Computed values

Compound & Symmetry & Functional & Energy above hull [meV/atom] & Cohesive energy [eV/atom] & States at Fermi level [per eV per atom] & Unenhanced Sommerfeld coefficient [mJ/(mol K²)] & Density [g/cm³] \\
\hline
B4 Ni2 Sc1 & Immm, No. 71 & r2SCAN & 95 & 5.91 & 0.50 & 8.26 & 5.56 \\